InAl3Sb2As2 (Cm) (biaxially strained by -0.8% in the (010) plane) was studied in HSE06, where its volume per atom equals 27.0 A^3/atom.
Within r2SCAN, Ca6PdAg (I4/mmm) is found to have a volume per atom of 32.5 A^3/atom.
Within r2SCAN, Zn2PdO4 (Imma) is found to have a volume per atom of 11.0 A^3/atom.
Within r2SCAN, Ag2Zn5 (C2/m) is found to have a volume per atom of 14.9 A^3/atom.
Within r2SCAN, V3Zn3C (Fd-3m) is found to have a volume per atom of 12.2 A^3/atom.
Nb4GeC3 (P63/mmc) was studied in r2SCAN, where its volume per atom equals 12.8 A^3/atom.
Within r2SCAN, Ba2V2O7 (barium pyrovanadate) (P-1) is found to have a volume per atom of 16.4 A^3/atom.
BaCaMo2O8 (I-4) was studied in PBEsol, where its volume per atom equals 14.6 A^3/atom.